Simulation summary

## SrPd₄Si₄ (space group I4/m)
DFT-r2SCAN results
elastic constant (C11): 163 GPa
elastic constant (C12): 114 GPa
elastic constant (C13): 59.9 GPa
elastic constant (C33): 275 GPa
elastic constant (C44): 27.9 GPa
elastic constant (C66): 62.8 GPa

## Pd₄Pt₄Sn (space group I4/mmm)
DFT-r2SCAN results
elastic constant (C11): 300 GPa
elastic constant (C12): 150 GPa
elastic constant (C13): 195 GPa
elastic constant (C33): 259 GPa
elastic constant (C44): 77.8 GPa
elastic constant (C66): 35.0 GPa

## Au₂TiTe₃ (space group C2/m)
r2SCAN+rVV10 results
elastic constant (C11): 105 GPa
elastic constant (C12): 37.1 GPa
elastic constant (C13): 25.4 GPa
elastic constant (C22): 84.2 GPa
elastic constant (C23): 41.3 GPa
elastic constant (C33): 79.6 GPa

## Y₃MnNi₈ (space group R3m)
DFT-r2SCAN results
elastic constant (C11): 209 GPa
elastic constant (C12): 102 GPa
elastic constant (C13): 90.2 GPa
elastic constant (C33): 223 GPa
elastic constant (C44): 47.4 GPa
elastic constant (C14): -7.3 GPa

## Mg₂MoO₄(SeO₃) (space group P2₁)
DFT-r2SCAN results
elastic constant (C46): 5.6 GPa

## NiCo₂O₆ (space group C2/m)
r2SCAN+U+rVV10 results
elastic constant (C11): 111 GPa
elastic constant (C12): 60.3 GPa
elastic constant (C13): 102 GPa
elastic constant (C22): 364 GPa
elastic constant (C23): 58.4 GPa
elastic constant (C33): 143 GPa

## CaY₂Zr₃N₆ (space group C2/m)
DFT-r2SCAN results
elastic constant (C11): 419 GPa
elastic constant (C12): 94.7 GPa
elastic constant (C13): 102 GPa
elastic constant (C22): 405 GPa
elastic constant (C23): 113 GPa
elastic constant (C33): 393 GPa

## Cr2Pd4Au3 (space group C2/m)
DFT-r2SCAN results
elastic constant (C44): 74.9 GPa
elastic constant (C55): 47.7 GPa
elastic constant (C66): 73.9 GPa
elastic constant (C15): 18.0 GPa
elastic constant (C25): 1.2 GPa
elastic constant (C35): -22.9 GPa

## ordered CuIn₀.₅Al₀.₅Se₀.₅S₁.₅ (space group P1)
DFT-r2SCAN results
elastic constant (C24): -0.5 GPa
elastic constant (C25): 0.3 GPa
elastic constant (C26): 1.0 GPa
elastic constant (C34): -0.5 GPa
elastic constant (C35): -0.8 GPa
elastic constant (C36): 0.0 GPa

## BaMg₄Zn (space group Pmma)
DFT-r2SCAN results
elastic constant (C44): 25.1 GPa
elastic constant (C55): 9.3 GPa
elastic constant (C66): 35.3 GPa

## Ta6SnSb (space group Pm-3)
DFT-r2SCAN results
elastic constant (C11): 361 GPa
elastic constant (C12): 114 GPa
elastic constant (C44): 50.0 GPa

## Ce₂Te₄O₁₁Cl₂ (space group P-1)
DFT-r2SCAN results
elastic constant (C11): 75.9 GPa
elastic constant (C12): 17.6 GPa
elastic constant (C13): 25.9 GPa
elastic constant (C22): 23.4 GPa
elastic constant (C23): 15.7 GPa
elastic constant (C33): 83.8 GPa